⅓ Br + ⅓ Cl + ⅓ F on Si(111) at +1% strain | VASP (PBE) | grafting energy: -0.691 eV per site | ionisation potential: 5.76 eV | electron affinity: 5.25 eV